According to r2SCAN, BaSmCuS3 in Cmcm has a single-crystal elastic constant C44 of 6.5 GPa, a single-crystal elastic constant C55 of 34.7 GPa and a single-crystal elastic constant C66 of 42.8 GPa.